DFT results

1. Ni3Pt2Au (space group P4/mmm): r2SCAN calculated band gap 0.00 eV
2. Ag1 As1 Ca4 (space group P2/m): HISS calculated band gap 0.00 eV
3. Cd2Hg4STe5 (space group P3m1): HSE06 calculated band gap 0.00 eV
4. As4 Ga3 In5 P4 (space group Cm), +1.5% biaxial strain in the (010) plane: r2SCAN+D3(BJ) calculated band gap 0.42 eV